According to r2SCAN+rVV10, HfTe4Cl6 (P-1, No. 2) has a formation energy of -1.18 eV/atom.

According to DFT-r2SCAN, Li6Y(BO3)3 (LYBO) (P21/c, No. 14) has an energy above hull of 5 meV/atom, a cohesive energy of 5.71 eV/atom and a density of 2.73 g/cm³.

According to DFT-r2SCAN, SrAg9Zn3 (C2/m) has a calculated band gap of 0.00 eV.

At the DFT-r2SCAN level, GaPO4 (gallium(III) phosphate) (P21, No. 4) shows an elastic constant (C44) of 15.8 GPa, an elastic constant (C55) of 14.4 GPa, an elastic constant (C66) of 9.8 GPa, an elastic constant (C15) of -0.6 GPa, an elastic constant (C25) of 3.2 GPa and an elastic constant (C35) of 2.4 GPa.

At the DFT-r2SCAN level, GaPdMg2Ba (P4/mmm, No. 123) shows a quadrupole coupling size (Pd) of 65.4 MHz, a highest NQR line (Pd) of 19.6 MHz, a field gradient Vzz (Ga) of -14.8 ×10²¹ V/m², a field gradient's asymmetry (Ga) of 0.00, a quadrupole coupling size (Ga) of 61.2 MHz and a highest NQR line (Ga) of 30.6 MHz.

According to DFT-r2SCAN, Al2SiC (R3m, No. 160) has a root-mean-square Fermi velocity of 8.25 10⁵ m/s, a plasma frequency along a of 7.02 eV, a plasma frequency along b of 7.02 eV and a plasma frequency along c of 4.52 eV.

At the DFT-PBEsol level, Pt9Fe2Mn (P4/mmm, No. 123) (remark: not the ground state) shows a density of states within about 0.4 eV of the Fermi level of 0.957 states/eV per atom, a spin polarisation near the Fermi level of -24.32 %, a shear modulus (Hill average) of 100.1 GPa, a Young's modulus (Hill average) of 265.5 GPa, an elastic constant C11 of 351.4 GPa and an elastic constant C12 of 209.4 GPa.

According to DFT-r2SCAN, Pd3GeBi2 (Cmc21, No. 36) has a permittivity at 633 nm (ε1) of -7.2 and a permittivity at 633 nm (ε2) of 24.

At the r2SCAN with HSE06 band edges level, Tm on Sr's site in SrCu2O2 (I41/amd) (in the growth that favours it most) shows a formation energy with Fermi level in mid gap of 1.71 eV.

According to r2SCAN with HSE06 band edges, the Ta_Nb defect in Nb2O14S3 (Pna21, No. 33) (at (0.06, 0.12, 0), Wyckoff 4a) has a zero phonon line (electron capture at charge +1) of 3.33 eV, a relaxation energy (electron capture at charge +1) of 1.49 eV, a mean phonon energy (electron capture at charge +1) of 86 meV, a lower bound on the Huang Rhys factor (electron capture at charge +1) of 17.3, a classical barrier to nonradiative capture (electron capture at charge +1) of 0.57 eV and an emission peak if radiative (electron capture at charge +1) of 1.84 eV.

At the PET-OMAD-S+D3(BJ) (machine-learned potential) level, C13H10N4Te5 (C2, No. 5) ((010)-plane biaxial strain: -0.75%) (remark: doubtful: it relaxed to a cell whose proportions differ from the given one's by over 8%) shows a volume of 13.5 Å³/atom.

At the r2SCAN+rVV10 level, RbLaS2(10-14) grown on tetragonal PbTiO3(210) shows a shortest distance across of 2.48 Å and an interface dipole of -0.31 eV.

Measurements on Sb2Se3 (Pnma) find a band gap of 1.2 eV (orthorhombic). At the SCAN level, antimonselite (diantimony triselenide) shows a calculated band gap of 0.91 eV.

According to DFT-r2SCAN, LiK3SiO4 (P21/c, No. 14) has a nearest neighbours (Si–O) of 1.64 Å, a nearest neighbours (Li–O) of 1.95 Å and a nearest neighbours (K–O) of 2.61 Å.

According to BLYP, In2La2BaS7 (Pbam, No. 55) has a volume of 26.8 Å³/atom.

According to DFT-r2SCAN, RuCo3Mn4 (Pmmm, No. 47) has a colour CIELAB (L*) of 76, a colour CIELAB (a*) of -2, a colour CIELAB (b*) of -7 and a colour CIELAB (C*) of 7.

According to r2SCAN+U+rVV10, Mo2MnO8 (P-1, No. 2) (calculated at 600 K) has a lattice thermal conductivity within one 100 nm grain (a) of 3.4 W/(m K), a lattice thermal conductivity within one 100 nm grain (b) of 5.4 W/(m K) and a lattice thermal conductivity within one 100 nm grain (c) of 1.8 W/(m K).

According to DFT-r2SCAN, Pd3La2GeSi4 (P-4m2, No. 115) has an interband ε2 (3 eV) of 13 and an interband ε2 (5 eV) of 8.3.

According to DFT-r2SCAN, AlPt2ScBa (I-4m2, No. 119) has a volume of 22.5 Å³/atom.

At the DFT-r2SCAN level, Zr12In3Sb (Pmmm) shows a calculated band gap of 0.00 eV.

At the DFT-r2SCAN level, K2PuTa2O7 (I4/mmm) shows a sizes of spin moments (with spin-orbit coupling, Pu) of 4.84 μB.

At the DFT-r2SCAN level, the (010) facet of ordered MgSn0.5Ge0.5N2 (Pmn21, No. 31) shows a surface ionization energy of 4.86 eV.

According to DFT-r2SCAN, CoHf2 (Fd-3m, No. 227) has a reflectance (450 nm) of 54 %, a reflectance (550 nm) of 54 %, a reflectance (633 nm) of 55 % and a reflectance (650 nm) of 54 %.

According to DFT-r2SCAN, Bi2O2S (Pnnm) (+0.5% uniaxial strain along [001]) has a lowest optical phonon at the zone centre (negative if imaginary) of 16.06 cm⁻¹.